Computed values

PdAu2Zn (I4/mmm)
functional: r2SCAN
energy above hull: 52 meV/atom
cohesive energy: 3.36 eV/atom
states at Fermi level: 0.26 per eV per atom
unenhanced Sommerfeld coefficient: 2.40 mJ/(mol K²)
density: 14.73 g/cm³
formation energy with spin-orbit coupling: -0.266 eV/atom